DFT results

PET-OMAD-S (machine-learned potential) predicts that V3InN (space group Pm-3m) has a minimum optical phonon frequency ω_min at the Γ point (imaginary modes negative) of 169.1 cm⁻¹.

HSE06 gives SnAlF₅ (space group Immm) a minimum optical phonon frequency ω_min at the Γ point (imaginary modes negative) of 18.43 cm⁻¹.

vdW-DF-cx gives KNO3 (space group R32) a minimum optical phonon frequency ω_min at the Γ point (imaginary modes negative) of -77.89 cm⁻¹.

r2SCAN+rVV10 gives SrPb₂O₂I₂ (space group C2/m) ((001)-plane biaxial strain: +2%) a minimum optical phonon frequency ω_min at the Γ point (imaginary modes negative) of 37.05 cm⁻¹.

rVV10 gives silicon phosphide (space group C2/m) a minimum optical phonon frequency ω_min at the Γ point (imaginary modes negative) of 94.99 cm⁻¹.

PBEsol+D3 gives strontium peroxide (space group Cmcm) (at the lattice parameters of CaO₂) a minimum optical phonon frequency ω_min at the Γ point (imaginary modes negative) of -110.2 cm⁻¹.

HSE06 gives WSi₅C₆ (space group P3m1) a minimum optical phonon frequency ω_min at the Γ point (imaginary modes negative) of 78.25 cm⁻¹.

r2SCAN+D3(BJ) gives MgGa₂SiN₄ (space group I4̄2m) a minimum optical phonon frequency ω_min at the Γ point (imaginary modes negative) of 213.6 cm⁻¹, a one-third of the trace of the high-frequency dielectric tensor of 4.758, a n∞ (orientational average) of 2.181 and a signed birefringence (nε − nω) of 0.017.

PBEsol gives RbLiBr₂ (space group Immm) (under uniaxial strain of +1.5% in the [100] direction, other dimensions fixed) a minimum optical phonon frequency ω_min at the Γ point (imaginary modes negative) of 21.67 cm⁻¹, a one-third of the trace of the high-frequency dielectric tensor of 2.793 and a n∞ (orientational average) of 1.671.

rVV10 gives AuAsSe (space group Cm) (on the lattice of AuAsTe) a minimum optical phonon frequency ω_min at the Γ point (imaginary modes negative) of 60.68 cm⁻¹.

r2SCAN gives C40 VSi2 (space group P6222) (+1.2% uniaxial strain along [11-20]) a minimum optical phonon frequency ω_min at the Γ point (imaginary modes negative) of 158.3 cm⁻¹.

PET-OMat-S (machine-learned potential) predicts that CoIn2 (space group P4/mmm) has a minimum optical phonon frequency ω_min at the Γ point (imaginary modes negative) of 72.98 cm⁻¹.

PET-MAD-S 1.6 (machine-learned potential) gives LaAlGe₂ (space group P3̄m1) a minimum optical phonon frequency ω_min at the Γ point (imaginary modes negative) of 62.03 cm⁻¹.

PBEsol predicts that ScNiF₆ (space group R3̄) (remark: doubtful) has a minimum optical phonon frequency ω_min at the Γ point (imaginary modes negative) of 65.27 cm⁻¹.

SevenNet-0 (machine-learned potential) predicts that Ba₂Rh₂Zn (space group R3̄m) (remark: doubtful: it relaxed to a cell whose proportions differ from the given one's by over 8%) has a minimum optical phonon frequency ω_min at the Γ point (imaginary modes negative) of 32.71 cm⁻¹.

PET-OMat-S (machine-learned potential) gives MoWO₅ (space group I4mm) a minimum optical phonon frequency ω_min at the Γ point (imaginary modes negative) of -57.05 cm⁻¹.